DFT results

compound & space group & system & theory & remark & result & lab value \\
\hline
ordered Cs$_{0.25}$Rb$_{0.75}$CdCl$_3$ & Pm, #6 & - & r²SCAN+rVV10 & - & ionisation energy of a hydrogen-like donor 208.79 meV; hydrogenic donor radius 5.9 angstrom; effective static dielectric constant seen by a point charge 6.5 & - \\
BaSr4Zn5 & P4/mmm & - & r2SCAN meta-GGA & - & E$_f$ -0.16 eV/atom & - \\
La$_2$ZrO$_5$ & Pnma, #62 & - & HSE06 hybrid DFT & - & computed lowest direct bandgap 5.64 eV; computed band gap with SOC 5.56 eV & - \\
sinoite (Si$_2$N$_2$O) & - & pair made of a hydrogen interstitial and a silicon monovacancy & PBE0 & the host may rearrange around v_Si–H_i(+1); v_Si can rearrange into a lower defect & E$_{bind}$ (energy released on pairing) for (V$_{\mathrm{Si}}$-H$_{\mathrm{i}}$)[1+] from V$_{\mathrm{Si}}$[0] + H$_{\mathrm{i}}$[1+] 2.17 eV & - \\
Ba$_2$CuAsP & Pmmn, #59 & - & r²SCAN+rVV10 & - & DOS at the Fermi level 0.32 per eV per atom & - \\
K$_3$Na$_2$SnP$_3$ & Cmce, #64 & nickel atom occupying a tin lattice site & r²SCAN+rVV10 with HSE06 band edges & - & 300 K emission peak width (FWHM) for capture of a VBM hole by the -1 charge state 0.30 eV & - \\
RbHfF$_5$ & P$\bar{1}$, #2 & - & PBE0 & - & net magnetization 0.00 μB/atom & - \\
Na$_3$Cl$_2$Br & P$\bar{3}$m1, #164 & - & HSE06@PBE & - & computed energy band gap 5.45 eV & - \\
CuMgCoO$_4$ & Imma, #74 & - & r²SCAN+U & - & formation energy relative to the convex hull 8 meV/atom; density 5.10 g/cm^3 & - \\
Mn$_3$Cr(PO$_4$)$_6$ & R3, #146 & - & r2SCAN meta-GGA & - & computed energy band gap 0.66 eV & - \\
CaAuInGa & Cmc21 & - & r2SCAN meta-GGA & - & n(Au 5d) per atom summed over filled states 9.6; mean energy of the filled gold 5d states measured from the Fermi level -5.15 eV; n(In 5s) per atom summed over filled states 1.3; mean energy of the filled indium 5s states measured from the Fermi level -5.75 eV; n(In 5p) per atom summed over filled states 2.5; mean energy of the filled indium 5p states measured from the Fermi level -2.93 eV & - \\
BaSrSiO4 & P212121 & - & r2SCAN meta-GGA & - & constant-volume specific heat capacity at 298 K 0.417 J/g·K & - \\
Mg$_6$ZrO$_8$ & Fm$\bar{3}$m, #225 & hydrogen interstitial & r²SCAN with HSE06 band edges & The perfect crystal gains by a distortion that a defect or a carrier set off in another calculation, so it is probably unstable at 0 K, and these numbers are for the undistorted form & no-phonon line energy for hole trapping by the defect in charge state 0 4.79 eV; Franck-Condon shift d$_{FC}$ for capture of a hole by a center of charge 0 1.26 eV; ⟨ħω⟩ (h⁺ capture, initial q = 0) 78 meV; HR factor S, lower limit (h⁺ capture, charge state 0) 16.1; classical barrier for nonradiative hole capture in charge state 0 2.48 eV; vertical emission energy for radiative hole capture by the 0 state 3.53 eV & - \\
C$_{11}$H$_{14}$Cl$_2$O & P2$_1$, #4 & - & r²SCAN+rVV10 shifted to the HSE06 gap & - & RI at 589 nm (along b) 1.65; refractive index n at 5° from [100] (λ = 589 nm) 1.67; n(589 nm) nearly ⊥ ab 1.78 & - \\
PrK₂I₅ & Pnma & - & r²SCAN+rVV10 & - & electron mass parallel to the a-axis 1.5 m0; effective electron mass in the b direction 2.6 m0; m$_e$*[001] 4.0 m0 & - \\
MoN & Pnma, #62 & - & r2SCAN meta-GGA & - & bulk modulus B$_0$ 350 GPa & MoN (δ, hexagonal): bulk modulus = 345 GPa \\
InAlBi2 & P-4m2 & - & r²SCAN+rVV10 & - & net magnetization 0.00 μB/atom & - \\
V3S & I-42m & - & r2SCAN meta-GGA & - & relative increase in electrical resistivity with temperature at 300 K 0.39 % per K; electrical resistivity at 77 K 20 micro-ohm cm; ρ$_{wire}$ (8 nm, 300 K, best of three axes) 140 micro-ohm cm; current-weighted carrier mean free path ℓ (300 K) 1.3 nm; Drude momentum relaxation time at 300 K 6.9 fs; κ$_e$ (Wiedemann–Franz, 300 K) 3.9 W m-1 K-1 & - \\
Pd₃NdS₄ & Pm3̄n & - & r2SCAN meta-GGA & - & nearest-neighbour Pd–S distance 2.38 angstrom; nearest-neighbour Nd–S distance 2.92 angstrom & - \\
KBeInF6 & P21/m & - & HSE06 hybrid DFT & - & computed energy band gap 7.41 eV & - \\
FePdNi(1 0 0) surface & I4mm, #107 & 6.5 Å film & r2SCAN meta-GGA & - & work function Φ 4.18 eV & - \\
β-Mg3As2 & P-3m1 & - & the study of doping limits (r²SCAN+rVV10, against HSE06's band edges) & - & VBM-referenced Fermi energy at the hole-doping limit -0.53 eV; E$_{CBM}$ − E$_{pin}$ for n-type doping 0.056 eV & - \\
Fe3Ga2 & R-3m & - & r²SCAN+DMFT at 600 K with a fixed double counting, paramagnetic & - & paramagnetic DMFT band gap 0.0 eV; largest instantaneous local magnetic moment along one axis from DMFT 2.17 μB; largest persistent on-site moment along one axis in the paramagnetic DMFT solution 1.40 μB & - \\
BaCoNiP$_2$ & I$\bar{4}$m2, #119 & - & DFT (PBEsol) & - & C$_{13}$ 67.59 GPa; C$_{33}$ 124.2 GPa; C$_{44}$ 51.66 GPa; maximum local spin moment 0.310 μB; Poisson's ratio (Voigt–Reuss–Hill average) 0.295; longitudinal wave speed c$_L$ in a polycrystal 4.843 km s⁻¹ & - \\
TlSbTe$_2$(0001) (R$\bar{3}$m)/Cu$_2$CdSnTe$_4$(101) (I$\bar{4}$2m) stack & - & - & r²SCAN+rVV10 & - & W$_{sep}$ 0.535 J m-2; shortest film–substrate distance 3.06 angstrom; interfacial dipole -0.979 eV & - \\
Mo4B & Pmmn & - & r2SCAN meta-GGA & - & E$_f$ -0.20 eV/atom & - \\
MoAgZn2 & P4/mmm & - & WC & - & E$_f$ 0.03 eV/atom & - \\
La$_3$Cu$_2$AmO$_8$ & P4mm, #99 & - & r²SCAN+U & - & E$_f$ -2.87 eV/atom & - \\
CdRbCsBr₄ & Ama2 & - & r²SCAN+rVV10 & - & electron DOS mass m$_{de}$ 0.47 m0; N$_C$ (300 K) 8e+18 per cm³; gap to the next-higher conduction band 0.72 eV; hole effective mass 4.9 m0; m$_h$* (DOS) 7.4 m0; valence band effective density of states N$_v$ at 300 K 5e+20 per cm³ & - \\
La$_2$O$_2$Se & P$\bar{3}$m1, #164 & - & r2SCAN meta-GGA & - & hydrostatic pressure coefficient of the energy gap 19.3 meV/GPa; computed ∂E$_g$/∂(ln V) -1.88 eV; computed a$_V$ (lowest direct gap) -2.77 eV; bulk modulus under hydrostatic loading 97.5 GPa & - \\
BaSn$_{0.75}$Ge$_{0.25}$O$_3$–Ba$_{0.5}$Sr$_{0.5}$Zr$_{0.25}$Hf$_{0.75}$O$_3$ heterointerface (substrate: Ba$_{0.5}$Sr$_{0.5}$Zr$_{0.25}$Hf$_{0.75}$O$_3$(001)) & - & - & a dielectric-dependent hybrid with spin–orbit coupling & this method failed a lab check: barrier for electrons & conduction band discontinuity ΔE$_c$ (positive if higher in Ba$_{0.5}$Sr$_{0.5}$Zr$_{0.25}$Hf$_{0.75}$O$_3$) 3.423 eV & - \\
half-Heusler VRuSb & - & - & r2SCAN meta-GGA & signs depend on the cell's orientation & lattice-mediated part of the Pockels coefficient r$_{41}$ -0.84 pm/V & - \\